When Y3Pt2Ga7 (Cmmm) is calculated with DFT-r2SCAN, the interband ε2 (0.5 eV) is 49, the interband ε2 (0.75 eV) is 34, the interband ε2 (1 eV) is 39, the interband ε2 (1.25 eV) is 34, the interband ε2 (1.5 eV) is 32 and the interband ε2 (2 eV) is 20.